Computed values

formula & space group & system & theory & first-shell Ga bond distance (max.) [angstrom] \\
\hline
Sn$_4$GaMg$_3$ & Pmmm, No. 47 & (001) in-plane biaxial strain of +1% & r2SCAN & 3.227 \\